r2SCAN meta-GGA predicts that BaSi2 [P4332] (at 300 K) has a lattice thermal conductivity of 3.8 W/(m K), an isotopically pure lattice thermal conductivity of 3.8 W/(m K), a lattice thermal conductivity in 100 nm grains of 2.3 W/(m K), a lattice thermal diffusivity of 2.5 mm²/s, an isochoric heat capacity of 1.49 MJ/(m³ K) and a heat capacity weighted anharmonic linewidth percent of frequency of 1.6. Measurements on BaSi2 (Pnma) find a thermal conductivity of 1.55 W/(m K) (293 K). r2SCAN meta-GGA predicts that LaB2O4Cl [P-1] (at 600 K) has a lattice thermal conductivity of 2.6 W/(m K), an isotopically pure lattice thermal conductivity of 2.7 W/(m K), a lattice thermal conductivity in 100 nm grains of 2.5 W/(m K), a lattice thermal diffusivity of 1.0 mm²/s, an isochoric heat capacity of 2.56 MJ/(m³ K) and a heat capacity weighted anharmonic linewidth percent of frequency of 5.4.